Computed values

PBEsol gives HfCa$_{2}$S$_{4}$ [I4/mmm] a lowest optical phonon at the zone centre (negative if imaginary) of -108.4 cm⁻¹. r2SCAN gives InBa$_{2}$KBr$_{6}$ [R3] a lowest optical phonon at the zone centre (negative if imaginary) of 34.96 cm⁻¹, a mean electronic relative permittivity of 2.926, a long-wavelength refractive index (mean over directions) of 1.710 and a birefringence (extraordinary less ordinary index) of -0.027. r2SCAN gives IrLa$_{2}$Ca [R3m] (external pressure of 2 GPa) a lowest optical phonon at the zone centre (negative if imaginary) of 57.46 cm⁻¹. r2SCAN gives In4GaP3As2 [R3m] (+3% uniaxial strain along [11-20], other dimensions held) a lowest optical phonon at the zone centre (negative if imaginary) of 35.65 cm⁻¹. HSE06 gives CdMgBa [P$\bar{6}$m2] (with the lattice vectors of BaMgAg) a lowest optical phonon at the zone centre (negative if imaginary) of 77.14 cm⁻¹. PET-OMat-S (machine-learned potential) gives SrLaCo2N2 [P-4m2] (on the lattice of SrLaRh2N2) a lowest optical phonon at the zone centre (negative if imaginary) of 81.30 cm⁻¹. r2SCAN gives MgZr3 [I4/mmm] (-1.5% biaxial strain in the (001) plane) a lowest optical phonon at the zone centre (negative if imaginary) of 98.73 cm⁻¹. r2SCAN predicts that Bi2WO6 [Aea2] (at 2 GPa) has a lowest optical phonon at the zone centre (negative if imaginary) of -66.68 cm⁻¹, a mean electronic relative permittivity of 5.795 and a long-wavelength refractive index (mean over directions) of 2.407. PET-OMat-S (machine-learned potential) predicts that Nb$_{5}$Cu [Cmmm] has a lowest optical phonon at the zone centre (negative if imaginary) of 100.8 cm⁻¹. PET-MAD-S 1.6 (machine-learned potential) gives Au$_{3}$PSe$_{4}$ [Pmn2$_{1}$] a lowest optical phonon at the zone centre (negative if imaginary) of -40.38 cm⁻¹. PET-OMat-S (machine-learned potential) predicts that GaTi$_{2}$P [Cmcm] (with the lattice vectors of Zr$_{2}$GaP) has a lowest optical phonon at the zone centre (negative if imaginary) of 72.96 cm⁻¹. PBEsol gives K2Se [Pnma] a lowest optical phonon at the zone centre (negative if imaginary) of 33.89 cm⁻¹, a mean electronic relative permittivity of 3.795 and a long-wavelength refractive index (mean over directions) of 1.948. PBEsol gives Pb$_{3}$PO$_{4}$F$_{3}$ [P1] a lowest optical phonon at the zone centre (negative if imaginary) of 41.96 cm⁻¹, a mean electronic relative permittivity of 3.294 and a long-wavelength refractive index (mean over directions) of 1.815. HSE06 predicts that Cd$_{5}$PbS$_{6}$ [R3] (with the lattice vectors of PbCd$_{5}$Se$_{6}$) has a lowest optical phonon at the zone centre (negative if imaginary) of 45.47 cm⁻¹. vdW-DF3-opt2 gives rock-salt InN [Fm$\bar{3}$m] (+6.75% [110]/[001] shear strain) a lowest optical phonon at the zone centre (negative if imaginary) of 259.4 cm⁻¹. HSE06 predicts that Fr₂AsIBr₄ [I4mm] has a lowest optical phonon at the zone centre (negative if imaginary) of 26.59 cm⁻¹.